Simulation summary

YAcNpO6 in P-31c, no. 163 was studied in r2SCAN, where its electron effective mass equals 33.00 m₀. Within optPBE-vdW, HfZrSe3Te in P3m1, no. 156 (biaxially strained by +2% in the (0001) plane) is found to have a DOS near E_F (about ±0.2 eV) of 0.148 states/eV per atom, a strain energy of 6.970 meV per atom and a ⟨σ_∥⟩ (tension positive) of 2.030 GPa.